DFT results

| formula | space group | case | functional | result |
|---|---|---|---|---|
| tetragonal BeCdF₄ | I4₁/a | temperature: 300 | r²SCAN | maximum directional lattice thermal conductivity at room temperature from the Boltzmann transport equation with r2SCAN 4.01 W/(m·K); lowest directional κL at room temperature (r2SCAN) 2.66 W/(m·K); maximum-to-minimum directional phonon thermal conductivity ratio at room temperature from the r²SCAN functional 1.5; isotropic average of the lattice thermal conductivity tensor at room temperature without isotopic disorder (phonon Boltzmann equation, r2SCAN meta-GGA) 3.58 W/(m·K); mean ratio of phonon line width to phonon frequency at room temperature (DFT-BTE, r2SCAN) 2.8 %; off-diagonal share of the lattice thermal conductivity at room temperature from r2SCAN Boltzmann transport 11 % |
| rhombohedral ZnCdLi₂P₂ | R3m | - | r²SCAN | maximum directional lattice thermal conductivity at room temperature from the Boltzmann transport equation with r2SCAN 4.21 W/(m·K); phonon mean free path at which the normalized cumulative κL reaches 0.5 (BTE with r2SCAN, T = 300 K) 72.4 nm; isotropic average of the lattice thermal conductivity tensor at room temperature without isotopic disorder (phonon Boltzmann equation, r2SCAN meta-GGA) 4.29 W/(m·K) |
| rhombohedral YKS₂ | R3̄m | temperature: 300 | r²SCAN | maximum directional lattice thermal conductivity at room temperature from the Boltzmann transport equation with r2SCAN 6.10 W/(m·K); isotropic average of the lattice thermal conductivity tensor at room temperature without isotopic disorder (phonon Boltzmann equation, r2SCAN meta-GGA) 5.12 W/(m·K); 4ph scattering rate Γ_4ph normalised by the total rate for heat-carrying modes at room temperature (BTE with r2SCAN force constants) 8 %; phonon mean free path at which the normalized cumulative κL reaches 0.5 (BTE with r2SCAN, T = 300 K) 21.2 nm |
| rhombohedral IrKSe₂ | R3̄m | temperature: 300 | r²SCAN | maximum directional lattice thermal conductivity at room temperature from the Boltzmann transport equation with r2SCAN 8.59 W/(m·K); isotropic average of the lattice thermal conductivity tensor at room temperature without isotopic disorder (phonon Boltzmann equation, r2SCAN meta-GGA) 6.58 W/(m·K); 4ph scattering rate Γ_4ph normalised by the total rate for heat-carrying modes at room temperature (BTE with r2SCAN force constants) 9 %; phonon mean free path at which the normalized cumulative κL reaches 0.5 (BTE with r2SCAN, T = 300 K) 27.4 nm |
| TbCuTe2 | P3m1 | temperature: 300 | r²SCAN | maximum directional lattice thermal conductivity at room temperature from the Boltzmann transport equation with r2SCAN 3.71 W/(m·K); isotropic average of the lattice thermal conductivity tensor at room temperature without isotopic disorder (phonon Boltzmann equation, r2SCAN meta-GGA) 3.43 W/(m·K); 4ph scattering rate Γ_4ph normalised by the total rate for heat-carrying modes at room temperature (BTE with r2SCAN force constants) 10 %; phonon mean free path at which the normalized cumulative κL reaches 0.5 (BTE with r2SCAN, T = 300 K) 59.9 nm |
| trigonal AlScCO | P3m1 | temperature: 300 | r²SCAN | maximum directional lattice thermal conductivity at room temperature from the Boltzmann transport equation with r2SCAN 29.94 W/(m·K); isotropic average of the lattice thermal conductivity tensor at room temperature without isotopic disorder (phonon Boltzmann equation, r2SCAN meta-GGA) 29.31 W/(m·K); 4ph scattering rate Γ_4ph normalised by the total rate for heat-carrying modes at room temperature (BTE with r2SCAN force constants) 4 %; phonon mean free path at which the normalized cumulative κL reaches 0.5 (BTE with r2SCAN, T = 300 K) 58.3 nm |
| spinel Sc₂CdS₄ | - | temperature: 300, grain: 50 | r²SCAN | maximum directional lattice thermal conductivity at room temperature from the Boltzmann transport equation with r2SCAN 6.76 W/(m·K); lattice thermal conductivity along the least conductive direction at room temperature (BTE, r2SCAN) 6.76 W/(m·K); r2SCAN Boltzmann-transport lattice thermal conductivity anisotropy (highest/lowest direction) at room temperature 1.00; isotropic average of the lattice thermal conductivity tensor at room temperature without isotopic disorder (phonon Boltzmann equation, r2SCAN meta-GGA) 6.81 W/(m·K); mean ratio of phonon line width to phonon frequency at room temperature (DFT-BTE, r2SCAN) 1.5 %; off-diagonal share of the lattice thermal conductivity at room temperature from r2SCAN Boltzmann transport 5 % |
| Li3WO3N | P63mc | temperature: 300 | r²SCAN | maximum directional lattice thermal conductivity at room temperature from the Boltzmann transport equation with r2SCAN 17.44 W/(m·K); isotropic average of the lattice thermal conductivity tensor at room temperature without isotopic disorder (phonon Boltzmann equation, r2SCAN meta-GGA) 12.79 W/(m·K); 4ph scattering rate Γ_4ph normalised by the total rate for heat-carrying modes at room temperature (BTE with r2SCAN force constants) 6 %; phonon mean free path at which the normalized cumulative κL reaches 0.5 (BTE with r2SCAN, T = 300 K) 63.9 nm; lattice thermal conductivity κa at room temperature from r2SCAN BTE calculations 10.10 W/(m·K); BTE-calculated b-direction phonon thermal conductivity κph at room temperature in r2SCAN 10.10 W/(m·K) |
| zircon-type tantalum borate | - | temperature: 300, grain: 20 | r²SCAN | maximum directional lattice thermal conductivity at room temperature from the Boltzmann transport equation with r2SCAN 52.13 W/(m·K); lattice thermal conductivity along the least conductive direction at room temperature (BTE, r2SCAN) 43.09 W/(m·K); r2SCAN Boltzmann-transport lattice thermal conductivity anisotropy (highest/lowest direction) at room temperature 1.21; isotropic average of the lattice thermal conductivity tensor at room temperature without isotopic disorder (phonon Boltzmann equation, r2SCAN meta-GGA) 46.26 W/(m·K); mean ratio of phonon line width to phonon frequency at room temperature (DFT-BTE, r2SCAN) 0.6 %; off-diagonal share of the lattice thermal conductivity at room temperature from r2SCAN Boltzmann transport 1 % |
| Ce2ON2 | P-3m1 | temperature: 300 | r²SCAN | maximum directional lattice thermal conductivity at room temperature from the Boltzmann transport equation with r2SCAN 4.66 W/(m·K); isotropic average of the lattice thermal conductivity tensor at room temperature without isotopic disorder (phonon Boltzmann equation, r2SCAN meta-GGA) 4.62 W/(m·K); 4ph scattering rate Γ_4ph normalised by the total rate for heat-carrying modes at room temperature (BTE with r2SCAN force constants) 18 %; phonon mean free path at which the normalized cumulative κL reaches 0.5 (BTE with r2SCAN, T = 300 K) 9.6 nm |
| rhombohedral rhodium trifluoride | R3̄c | temperature: 300 | r²SCAN | maximum directional lattice thermal conductivity at room temperature from the Boltzmann transport equation with r2SCAN 34.98 W/(m·K); lowest directional κL at room temperature (r2SCAN) 22.04 W/(m·K); maximum-to-minimum directional phonon thermal conductivity ratio at room temperature from the r²SCAN functional 1.6; isotropic average of the lattice thermal conductivity tensor at room temperature without isotopic disorder (phonon Boltzmann equation, r2SCAN meta-GGA) 26.35 W/(m·K); mode-averaged phonon linewidth normalized by frequency at room temperature with the r2SCAN meta-GGA 1.7 %; off-diagonal share of the lattice thermal conductivity at room temperature from r2SCAN Boltzmann transport 2 % |
| monoclinic Co₃YO₆ | C2/m | temperature: 300 | r²SCAN | maximum directional lattice thermal conductivity at room temperature from the Boltzmann transport equation with r2SCAN 44.50 W/(m·K); isotropic average of the lattice thermal conductivity tensor at room temperature without isotopic disorder (phonon Boltzmann equation, r2SCAN meta-GGA) 31.36 W/(m·K); 4ph scattering rate Γ_4ph normalised by the total rate for heat-carrying modes at room temperature (BTE with r2SCAN force constants) 4 %; phonon mean free path at which the normalized cumulative κL reaches 0.5 (BTE with r2SCAN, T = 300 K) 36.1 nm |
| Th2N2Te | I4/mmm | temperature: 300 | r²SCAN | maximum directional lattice thermal conductivity at room temperature from the Boltzmann transport equation with r2SCAN 14.41 W/(m·K); lattice thermal conductivity along the least conductive direction at room temperature (BTE, r2SCAN) 2.86 W/(m·K); r2SCAN Boltzmann-transport lattice thermal conductivity anisotropy (highest/lowest direction) at room temperature 5.04; isotropic average of the lattice thermal conductivity tensor at room temperature without isotopic disorder (phonon Boltzmann equation, r2SCAN meta-GGA) 10.68 W/(m·K); mean ratio of phonon line width to phonon frequency at room temperature (DFT-BTE, r2SCAN) 0.9 %; off-diagonal share of the lattice thermal conductivity at room temperature from r2SCAN Boltzmann transport 1 % |
| spinel Rh₂CdO₄ | - | - | r²SCAN | maximum directional lattice thermal conductivity at room temperature from the Boltzmann transport equation with r2SCAN 25.24 W/(m·K); phonon mean free path at which the normalized cumulative κL reaches 0.5 (BTE with r2SCAN, T = 300 K) 114.6 nm; isotropic average of the lattice thermal conductivity tensor at room temperature without isotopic disorder (phonon Boltzmann equation, r2SCAN meta-GGA) 25.55 W/(m·K); 4ph scattering rate Γ_4ph normalised by the total rate for heat-carrying modes at room temperature (BTE with r2SCAN force constants) 4 % |
| rhombohedral AuLuO₂ | R3̄m | temperature: 300 | r²SCAN | maximum directional lattice thermal conductivity at room temperature from the Boltzmann transport equation with r2SCAN 8.01 W/(m·K); lattice thermal conductivity along the least conductive direction at room temperature (BTE, r2SCAN) 6.05 W/(m·K); r2SCAN Boltzmann-transport lattice thermal conductivity anisotropy (highest/lowest direction) at room temperature 1.32; isotropic average of the lattice thermal conductivity tensor at room temperature without isotopic disorder (phonon Boltzmann equation, r2SCAN meta-GGA) 7.36 W/(m·K); mean ratio of phonon line width to phonon frequency at room temperature (DFT-BTE, r2SCAN) 3.6 %; off-diagonal share of the lattice thermal conductivity at room temperature from r2SCAN Boltzmann transport 2 % |
| half-Heusler CoZrAs | - | temperature: 300 | r²SCAN | maximum directional lattice thermal conductivity at room temperature from the Boltzmann transport equation with r2SCAN 23.38 W/(m·K); lattice thermal conductivity along the least conductive direction at room temperature (BTE, r2SCAN) 23.38 W/(m·K); r2SCAN Boltzmann-transport lattice thermal conductivity anisotropy (highest/lowest direction) at room temperature 1.00; isotropic average of the lattice thermal conductivity tensor at room temperature without isotopic disorder (phonon Boltzmann equation, r2SCAN meta-GGA) 24.33 W/(m·K); mean ratio of phonon line width to phonon frequency at room temperature (DFT-BTE, r2SCAN) 0.4 %; off-diagonal share of the lattice thermal conductivity at room temperature from r2SCAN Boltzmann transport 0.0 % |